{"compound": "AlGa2P2N", "space_group": "Cm, no. 8", "method": "PET-OMat-S+D3(BJ) (machine-learned potential)", "formation energy per atom [eV per atom]": -0.48}